Simulation summary

We ran r2SCAN+rVV10 on the (0001) facet of Sb4Te3 (space group R-3m) (outermost layer Te, subsurface Sb, Te, Sb, Te and Sb) and found that its cleavage energy Ecl is 20.5 meV/Å² and its direction-averaged surface stress (tensile positive) is 0.2 N/m.